Calculated properties

tetragonal silver copper gallium selenide (AgCuGa2Se4) in I-4 | r2SCAN | thermal expansion contribution to the band gap temperature coefficient at room temperature -0.07 meV/K | band gap shift due to zero-point lattice expansion -17 meV | implicit (lattice dilation) shift of E_g at room temperature from its static-lattice value -28 meV